First-principles data

Calculations on WVS3Se in P3m1 with HSE06+D3(BJ) yield a cell volume of 102.4 Å³ and a number of atoms in the cell of 6.
With r²SCAN, we obtain for TbCu3Te3 in Pnnm a cell volume of 675.6 Å³ and a number of atoms in the cell of 28.
Calculations on orthorhombic SrZrO3 in Pnma with GGA-PBEsol yield a cell volume of 273.4 Å³, a number of atoms in the cell of 20 and a volume per atom of 13.67 Å³.
With r²SCAN, we obtain for B2 TiCo in Pm-3m (remark: doubtful) a cell volume of 25.74 Å³ and a number of formula units Z of 1.
With HSE, we obtain for TaRh2B4 in Immm a cell volume (Z = 2) of 131.0 Å³.
Calculations on Au2GeTe in R-3m with r²SCAN yield a cell volume (hexagonal axes, 12 atoms) of 257.9 Å³.
Calculations on FrBiBr6 in R-3 with r2SCANh+SOC yield a cell volume (hexagonal axes, Z = 3) of 901.2 Å³ and a volume per atom of 37.55 Å³.
With PET-OMat-S (machine-learned potential), we obtain for Mo3W5N8 in P-3m1 (remark: doubtful: the cells may differ in a second way, such as a distortion that only some of them made, so their differences needn't come from the stated change) a cell volume (16 atoms) of 162.3 Å³ and a volume per atom of 10.14 Å³.
Calculations on SrPd4In8 in I4/mmm with r²SCAN yield a cell volume of 541.1 Å³ and a number of atoms in the cell of 26.
With r2SCAN+D3(BJ)-ATM, we obtain for Na2HOCl in P21/m a cell volume (10 atoms) of 147.2 Å³ and a volume per atom of 14.72 Å³.
With GGA-PBEsol, we obtain for Mg2Zn3STe4 in R3m a cell volume (hexagonal axes) of 833.9 Å³ and a number of formula units Z of 3.
With GGA-PBEsol, we obtain for W3MoSi8 in Cmmm a cell volume of 320.6 Å³ and a number of formula units Z of 2.
Calculations on Na2Ga2O3 in C2/m with r²SCAN yield a cell volume of 367.6 Å³ and a number of atoms in the cell of 28.
With LDA, we obtain for SnMgO2 in P4mm a cell volume of 66.94 Å³ and a number of atoms in the cell of 4.
Calculations on SrLa4NiS4 in Cmcm with r²SCAN yield a cell volume of 1025 Å³, a number of formula units Z of 4 and a volume per atom of 25.63 Å³.
With r2SCAN+U, we obtain for Cr3O5 in C2/c a cell volume (32 atoms) of 316.2 Å³.
With GGA-PBEsol, we obtain for FeCoNi5 in R3m a cell volume (hexagonal axes, Z = 3) of 219.8 Å³.
Calculations on NbGe2Sb in R3m with GGA-PBE yield a cell volume (hexagonal axes, Z = 3) of 258.5 Å³.
With HSE06+D3, we obtain for Al2SeS in P3m1 a cell volume of 189.2 Å³ and a number of atoms in the cell of 8.
Calculations on Ra2NiF6 in I4/mmm with r2SCAN+U yield a cell volume (18 atoms) of 284.4 Å³.
Calculations on Tl2AgAl3F12 in R-3m with r²SCAN yield a cell volume (hexagonal axes, 54 atoms) of 749.5 Å³.
With r²SCAN, we obtain for Zr3Pt2PdZn3 in P-62m a cell volume of 156.0 Å³ and a number of atoms in the cell of 9.
Calculations on In3GaP3As in Cm with HSE yield a cell volume (16 atoms) of 399.0 Å³.
With GGA-PBEsol, we obtain for Ag3Br2Cl3 in Cm a cell volume of 394.3 Å³ and a number of atoms in the cell of 16.
With r²SCAN, we obtain for ScCoNi in Imma a cell volume (12 atoms) of 162.1 Å³.
Calculations on In2GaBi in P21/m with r2SCAN+rVV10 yield a cell volume of 207.9 Å³ and a number of formula units Z of 2.
Calculations on YAuSi in P63/mmc with r²SCAN yield a cell volume (Z = 2) of 124.1 Å³.
Calculations on Li2ZnCdIn2Se6 in P1 with GGA-PBEsol yield a cell volume of 305.9 Å³ and a number of formula units Z of 1.
Calculations on rhombohedral Laves phase Gd2Rh3Ga with r²SCAN yield a cell volume (hexagonal axes, 18 atoms) of 322.4 Å³.
Calculations on V6WSn in Pm-3 with LDA yield a cell volume (8 atoms) of 112.0 Å³.
Calculations on TiCoNiAl in F-43m with PET-OMat-S (machine-learned potential) yield a cell volume (Z = 4) of 201.4 Å³ and a volume per atom of 12.59 Å³.
With MACE-MPA-0 (machine-learned potential), we obtain for Mg2InAlO5 in P63/mmc a cell volume of 210.9 Å³ and a number of atoms in the cell of 18.